## CdMg3Te4 [Pmm2]
r²SCAN results
unit-cell volume: 272.6 Å³
number of atoms in the cell: 8

## ErOsIr [Imma]
r²SCAN results
conventional cell volume (12 atoms): 211.0 Å³

## V2Se [C2/m]
r²SCAN results
unit-cell volume: 381.8 Å³
number of atoms in the cell: 24

## Sr3CoC3N3 [P63/m]
r²SCAN results
unit-cell volume (Z = 2): 351.6 Å³

## CaCu5-type LaCu5
LDA results
cell volume V (Z = 1): 88.16 Å³
volume per atom: 14.69 Å³

## AgReS4 [I41/amd]
SCAN results
conventional cell volume (24 atoms): 612.8 Å³

## LiAlSi2O6 [P21]
r²SCAN results
volume of the conventional unit cell (40 atoms): 519.2 Å³

## AgIn3 [Pmmn]
r²SCAN results
conventional cell volume: 189.3 Å³
number of formula units Z: 2

## Cs2LaYZn2Te6 [C2/m]
PBE results
volume of the unit cell (Z = 2): 936.9 Å³
volume per atom: 39.04 Å³

## Mg2Cu3Ga4 [Fmmm]
r²SCAN results
cell volume: 553.7 Å³
number of formula units Z: 4

## BaCa3P4As4 [Cm]
MACE-MPA-0 (machine-learned potential) results
unit cell volume: 569.2 Å³
number of formula units Z: 2

## CaMgPd2Cu4Au2Bi2 [Cm]
r²SCAN results
volume of the conventional unit cell: 424.6 Å³
number of formula units Z: 2
volume per atom: 17.69 Å³

## CaNa2ZrS4 [Pc]
SevenNet-l3i5 (machine-learned potential) results
unit cell volume (16 atoms): 348.8 Å³
volume per atom: 21.80 Å³

## U2Ta4Al7 [R-3m]
r²SCAN results
cell volume V (hexagonal axes): 684.8 Å³
number of formula units Z: 3

## Ti3In3Al2 [P-62m]
PET-OMat-S (machine-learned potential) results
unit-cell volume: 150.8 Å³
number of formula units Z: 1

## TiTa4C4 [I4/m]
PBEsol results
conventional cell volume: 213.7 Å³
number of atoms in the cell: 18

## thallium gallium selenide [I4/mcm]
r²SCAN results
cell volume: 427.2 Å³
number of formula units Z: 4
volume per atom: 26.70 Å³

## Y4Mg5Co2 [P2/m]
r²SCAN results
unit-cell volume (Z = 1): 271.8 Å³
volume per atom: 24.71 Å³

## HfTa3CN3 [Pm-3m]
HSE03 results
unit cell volume (Z = 1): 87.12 Å³

## Ta4CoAs [P4/mcc]
r2SCAN+rVV10 results
cell volume: 191.8 Å³
number of formula units Z: 2

## CsCl-type RhIn [Pm-3m]
MACE-MPA-0 (machine-learned potential) results
unit-cell volume (2 atoms): 33.95 Å³

## SrPd2Sn2 [I4/mmm]
r²SCAN results
unit cell volume: 238.7 Å³
number of atoms in the cell: 10
volume per atom: 23.87 Å³

## RbNa [Pm-3m]
optB88-vdW results
cell volume: 111.0 Å³
number of atoms in the cell: 2
volume per atom: 55.52 Å³

## γ-iron(II) orthosilicate
PBE results
cell volume: 561.7 Å³
number of formula units Z: 8

## O3-NaCrO2 [R-3m]
r2SCAN+U results
volume of the conventional unit cell (hexagonal axes, 12 atoms): 121.9 Å³

## cesium tetrabromopalladate [C2/m]
r²SCAN results
volume of the unit cell: 580.2 Å³
number of formula units Z: 2

## MgVO4H2 [P2/c]
r2SCAN+D3 results
unit-cell volume (16 atoms): 125.3 Å³
volume per atom: 7.830 Å³

## TiB3N4 [Pm]
HSE06 results
unit-cell volume (Z = 1): 61.55 Å³

## BaMgCu2 [P63/mmc]
PBEsol results
cell volume (8 atoms): 191.1 Å³
volume per atom: 23.89 Å³

## Sr4CoAu [P4/mmm]
r²SCAN results
remark: doubtful
volume of the conventional unit cell (6 atoms): 226.5 Å³
volume per atom: 37.75 Å³

## magnesium indium selenide [P-1]
r2SCAN+rVV10 results
cell volume: 763.0 Å³
number of atoms in the cell: 28
volume per atom: 27.25 Å³

## C15 HfV2 [Fd-3m]
BEEF-vdW results
cell volume V: 393.1 Å³
number of atoms in the cell: 24
volume per atom: 16.38 Å³